First-principles data

Q: What does DFT (r2SCAN) give for La2IrPd3In2 [P3m1]?
A: The width of hyperbolic range is 0.00 eV and the mean interband ε2 from 800 to 2500 nm is 39.

Q: What does DFT (r2SCAN) give for MgZn2-type ThMn2?
A: The width of hyperbolic range is 0.00 eV and the mean interband ε2 from 800 to 2500 nm is 58.